[PET-OMat-S (machine-learned potential)] CuAl₃In₂Se₈ (P-4, no. 81): ΔEf = -0.7 eV atom⁻¹
[r2SCAN+rVV10] C₁₀H₈I₂N₂O₂Pb (C2/c, no. 15): energy above the convex hull = 346 meV per atom, atomization energy per atom = 4.79 eV atom⁻¹, density = 3.17 g/cc, formation enthalpy with spin-orbit coupling = -0.094 eV atom⁻¹
[r2SCAN+rVV10] cubic BaZrO₃(100) with a cubic Cu(111) overlayer: d_min (film–substrate) = 2.19 angstrom, interface dipole barrier = 1.76 eV
[r2SCAN+U] Mg₇Mn₅O₁₂ (P3m1, no. 156): spacing between the uppermost valence band and the next one of like spin = 0.01 eV
[r2SCAN+U+rVV10] Tl₃V₂Cl₇ (Cmmm, no. 65): energy above the convex hull = 32 meV per atom, density = 5.36 g/cc, formation enthalpy with spin-orbit coupling = -1.330 eV atom⁻¹
[LDA] HfZr₂S₃Te₃ (Cm, no. 8), -2.4% (001) biaxial strain: average DOS within approximately ±0.2 eV of the Fermi level = 0.198 states/eV per atom
[rVV10] Nb4S3Se5 (P3m1): volume = 22 Å3/atom
[r2SCAN+rVV10] Sr₃ScHf₂As₆ (C2/m, no. 12): Fermi-level density of states g(EF) in the presence of SOC = 0.23 per eV per atom